Within r2SCAN meta-GGA, FeRhPd2 in P4mm is found to have a volume of the unit cell of 57.00 Å³ and a number of atoms in the cell of 4.
NbMnFeSn in #216 was studied in r2SCAN meta-GGA, where its volume of the conventional unit cell equals 248.0 Å³, its number of atoms in the cell equals 16 and its volume per atom equals 15.50 Å³.